Calculations on O9Sb2Si3 (P6_3/m, #176) with r2SCAN, of the electrons alone, at long wavelengths yield a birefringence of 0.073 and a refractive index of 1.791.
With PBE0, of the electrons alone, at long wavelengths, we obtain for Ca5Ga6O14 (Cmc2_1, #36) a birefringence of 0.004 and a refractive index of 1.749.
When Bi2O3 (P21/c) is measured, the refractive index is 2.45 (at 589 nm). With r2SCAN, of the electrons alone, at long wavelengths, we obtain for bixbyite-type Bi2O3 a birefringence of 0.000 and a refractive index of 2.566.
Calculations on stannite-type Cu2S4SiZn with r2SCANh, of the electrons alone, at long wavelengths yield a birefringence of 0.062 and a refractive index of 2.489.
With r2SCAN0, of the electrons alone, at long wavelengths, we obtain for PdB2O4 (I-42d) a birefringence of 0.030 and a refractive index of 1.874.
With r2SCANh, of the electrons alone, at long wavelengths, we obtain for Nb10O47Sr22 (P1, #1) a birefringence of 0.014 and a refractive index of 1.881.
With r2SCAN, of the electrons alone, at long wavelengths, we obtain for chalcopyrite CuBSe2 (I-42d) a birefringence of 0.023 and a refractive index of 2.972.
Calculations on AgTeO3 (P21/m) with r2SCAN, of the electrons alone, at long wavelengths yield a birefringence of 0.134 and a refractive index of 2.241.
Calculations on GeSe4Zn2 (I-42m, #121) with r2SCAN, of the electrons alone, at long wavelengths yield a birefringence of 0.067 and a refractive index of 2.588.
With PBE0, of the electrons alone, at long wavelengths, we obtain for Hf7O16Si (P1, #1) a birefringence of 0.062 and a refractive index of 2.037.